We ran RPBE on the (1-12) surface of Li3Nb16O32 (P-1) and found that its adsorption energy of intact N2 (RPBE) is -0.53 eV.

We ran RPBE on the (10-14) surface of U2SbTe (R-3m) and found that its adsorption energy of intact N2 (RPBE) is -0.37 eV.